Compound  Symmetry  Method  Result
Pt7IrO15F  P32  B3LYP  unit cell volume (72 atoms) 737.3 Å³
NiAgBi2  P-3m1  r2SCAN+rVV10  unit cell volume 88.60 Å³; number of atoms in the cell 4; volume per atom 22.15 Å³
In2AsN  P4/mmm  r2SCAN  unit cell volume 72.52 Å³; number of atoms in the cell 4
AuI2Br  No. 12  r2SCAN+rVV10  unit cell volume (Z = 4) 605.8 Å³; volume per atom 37.86 Å³
Zn2AgMg8  No. 71  r2SCAN  unit cell volume (22 atoms) 437.1 Å³; volume per atom 19.87 Å³
ThCs2Br6  No. 164  r2SCAN+rVV10  unit cell volume (9 atoms) 338.5 Å³; volume per atom 37.61 Å³
FeAg  R-3m  MACE-MPA-0 (machine-learned potential)  unit cell volume (hexagonal axes) 90.69 Å³; number of atoms in the cell 6
Ge4SPoTe2  No. 42  HSE06  unit cell volume (Z = 4) 862.1 Å³